With r2SCAN, we obtain for AgHg<sub>2</sub>PO<sub>4</sub> (Pbam, no. 55) a mean Bader effective charge Q<sub>B</sub> of Ag of 0.52 e, a mean Bader effective charge Q<sub>B</sub> of Hg of 0.71 e, a mean Bader effective charge Q<sub>B</sub> of P of 3.86 e and a mean Bader effective charge Q<sub>B</sub> of O of -1.45 e.
Calculations on the scandium manganese cobalt germanide ScMnCoGe<sub>2</sub> (I-4m2, no. 119) with r2SCAN yield a mean Bader effective charge Q<sub>B</sub> of Sc of 1.58 e, a mean Bader effective charge Q<sub>B</sub> of Mn of 0.47 e, a mean Bader effective charge Q<sub>B</sub> of Co of -0.25 e and a mean Bader effective charge Q<sub>B</sub> of Ge of -0.90 e.
Calculations on PBr<sub>3</sub> (Pnma, no. 62) with r²SCAN+rVV10 yield a mean Bader effective charge Q<sub>B</sub> of P of 0.93 e and a mean Bader effective charge Q<sub>B</sub> of Br of -0.31 e.
Calculations on the sodium chromium hafnium sulfide Na<sub>2</sub>Cr<sub>2</sub>HfS<sub>6</sub> (C2/m, no. 12) with r2SCAN yield a mean Bader effective charge Q<sub>B</sub> of Na of 0.87 e, a mean Bader effective charge Q<sub>B</sub> of Cr of 1.42 e, a mean Bader effective charge Q<sub>B</sub> of Hf of 2.27 e and a mean Bader effective charge Q<sub>B</sub> of S of -1.14 e.
With r2SCAN, we obtain for YbFe5P3 (Pnma) a mean Bader effective charge Q<sub>B</sub> of Yb of 1.42 e, a mean Bader effective charge Q<sub>B</sub> of Fe of 0.43 e and a mean Bader effective charge Q<sub>B</sub> of P of -1.19 e.
With r²SCAN+rVV10, we obtain for Tl3Hg2USe6 (C2/m) a mean Bader effective charge Q<sub>B</sub> of Tl of 0.57 e, a mean Bader effective charge Q<sub>B</sub> of Hg of 0.44 e, a mean Bader effective charge Q<sub>B</sub> of U of 1.98 e and a mean Bader effective charge Q<sub>B</sub> of Se of -0.76 e.
With r2SCAN, we obtain for the scandium silver sulfide Sc<sub>2</sub>AgS (Cmcm, no. 63) a mean Bader effective charge Q<sub>B</sub> of Sc of 1.59 e, a mean Bader effective charge Q<sub>B</sub> of Ag of -1.53 e and a mean Bader effective charge Q<sub>B</sub> of S of -1.64 e.
Calculations on CoBO3 (P-1) with r²SCAN+U yield a mean Bader effective charge Q<sub>B</sub> of Co of 1.77 e, a mean Bader effective charge Q<sub>B</sub> of B of 2.43 e and a mean Bader effective charge Q<sub>B</sub> of O of -1.40 e.